Computed values

At the PBEsol level, CaTeO$_{3}$ (space group P2$_{1}$/c) (lattice fixed to that of SrTeO$_{3}$) shows a reciprocal of the direction-averaged inverse hole effective mass of 3.064 m_0.
At the HSE06 level, AlAsO$_{4}$ (space group I4$_{1}$/amd) (remark: doubtful) shows a reciprocal of the direction-averaged inverse hole effective mass of 1.542 m_0.
At the PBEsol level, RhC$_{6}$N$_{6}$H$_{3}$ (space group P$\bar{3}$1m) ((0001) plane strained biaxially by +1.2%) shows a reciprocal of the direction-averaged inverse hole effective mass of 2.771 m_0, a total energy per atom referenced to zero strain of 0.066 meV atom⁻¹ and a mean in-plane stress σ$_{∥}$ (positive = tensile) of 0.175 GPa.
At the GFN1-xTB (tight binding) level, ordered CuI$_{0.75}$Cl$_{0.25}$ (space group P$\bar{4}$3m) ((001) plane strained biaxially by -1.5%) shows a reciprocal of the direction-averaged inverse hole effective mass of 1.122 m_0, a total energy per atom referenced to zero strain of 1.889 meV atom⁻¹ and a mean in-plane stress σ$_{∥}$ (positive = tensile) of -0.740 GPa.
According to PBEsol, HgCd$_{4}$S$_{3}$Se$_{2}$ (space group Imm2) has a reciprocal of the direction-averaged inverse hole effective mass of 0.142 m_0.
At the HLE17 level, LiHfIrGe (space group F-43m) (remark: doubtful) shows a reciprocal of the direction-averaged inverse hole effective mass of 0.751 m_0.
According to r²SCAN, baddeleyite (ZrO$_{2}$) (-3% strain applied along the [001] axis) (remark: doubtful) has a reciprocal of the direction-averaged inverse hole effective mass of 2.197 m_0.
At the AM05 level, SrCaAlNbO$_{6}$ (space group F$\bar{4}$3m) shows a reciprocal of the direction-averaged inverse hole effective mass of 1.137 m_0, a shear modulus (VRH average) of 109.1 GPa, an aggregate Young's modulus Y (VRH) of 272.1 GPa, a frequency of the highest optical mode at Γ in the computed cell of 858.9 cm⁻¹, a Poisson's ratio (Hill) of 0.247 and an isotropic aggregate V$_{P}$ of 8.094 km/s.
According to r2SCAN+D3(BJ), CTe2 (space group Pbcn) (+1.6% biaxial strain in the (001) plane, other dimensions held) has a reciprocal of the direction-averaged inverse hole effective mass of 0.526 m_0, a total energy per atom referenced to zero strain of 0.868 meV atom⁻¹ and a mean in-plane stress σ$_{∥}$ (positive = tensile) of 0.240 GPa.
According to HSE06, Cs4RbAuO2S (space group P4/mmm) (remark: doubtful) has a reciprocal of the direction-averaged inverse hole effective mass of 1.746 m_0.
At the N12 level, BaMnP$_{2}$S$_{8}$ (space group P$\bar{3}$) shows a reciprocal of the direction-averaged inverse hole effective mass of 1.188 m_0 and a maximum spin magnetic moment on a single atom of 2.627 Bohr magnetons.
At the PBEsol level, Ba$_{2}$YInAg$_{2}$S$_{2}$Se$_{4}$ (space group C2/m) (ε = +1.5% along [100], all other strain components zero) shows a reciprocal of the direction-averaged inverse hole effective mass of 0.419 m_0, a total energy per atom referenced to zero strain of 1.209 meV atom⁻¹ and a σ (uniaxial, tension positive) of 1.039 GPa.
According to r²SCAN, Hf3Zr2O10 (space group R-3m) has a reciprocal of the direction-averaged inverse hole effective mass of 0.713 m_0.
At the PBEsol level, Bi2SnTeSe4 (space group P1) (remark: doubtful) shows a reciprocal of the direction-averaged inverse hole effective mass of 0.444 m_0.
According to r²SCAN, Na2PbBr4 (space group Cmmm) has a reciprocal of the direction-averaged inverse hole effective mass of 1.333 m_0.
At the GLLB-SC level, SrSnH6 (space group Fm-3m) (remark: doubtful) shows a reciprocal of the direction-averaged inverse hole effective mass of 1.216 m_0.
According to rev-vdW-DF2, ScSb3Se4Te2 (space group Cm) (-3% uniaxial strain along [010]) has a reciprocal of the direction-averaged inverse hole effective mass of 0.360 m_0, a total energy per atom referenced to zero strain of 5.475 meV atom⁻¹ and a σ (uniaxial, tension positive) of -2.049 GPa.
At the PBEsol level, Ag$_{2}$Se (space group Cmcm) (lattice fixed to that of Ag$_{2}$S) (remark: doubtful) shows a reciprocal of the direction-averaged inverse hole effective mass of 0.387 m_0. Experimentally, unstrained Ag2Se (P212121) has a hole mass of 0.54 m_e.
According to MS-PBEl, AlGa$_{2}$N$_{2}$P (space group Imm2) has a reciprocal of the direction-averaged inverse hole effective mass of 0.467 m_0.
According to PBEsol, Hf$_{2}$N$_{2}$O (space group C2/m) ((001) plane strained biaxially by +1%) has a reciprocal of the direction-averaged inverse hole effective mass of 0.881 m_0, a total energy per atom referenced to zero strain of 2.883 meV atom⁻¹ and a mean in-plane stress σ$_{∥}$ (positive = tensile) of 4.114 GPa.
According to r²SCAN, CsRbNaAlH$_{6}$ (space group F$\bar{4}$3m) has a reciprocal of the direction-averaged inverse hole effective mass of 1.171 m_0, a frequency of the highest optical mode at Γ in the computed cell of 1467 cm⁻¹ and a mixing enthalpy with respect to Fm$\bar{3}$m Rb$_{2}$NaAlH$_{6}$ and Fm$\bar{3}$m Cs$_{2}$NaAlH$_{6}$ of 4.424 meV atom⁻¹.
At the MS-B86bl level, cubic KCdF3 (space group Pm-3m) (remark: doubtful) shows a reciprocal of the direction-averaged inverse hole effective mass of 1.076 m_0.
According to WC, MgAg$_{2}$SiS$_{4}$ (space group I$\bar{4}$) has a reciprocal of the direction-averaged inverse hole effective mass of 1.085 m_0.
At the r²SCAN level, Li$_{4}$Zn$_{4}$AsP$_{3}$ (space group Cm) shows a reciprocal of the direction-averaged inverse hole effective mass of 0.245 m_0, a frequency of the highest optical mode at Γ in the computed cell of 354.4 cm⁻¹ and a mixing enthalpy with respect to P63mc LiZnAs and P63mc LiZnP of 3.130 meV atom⁻¹.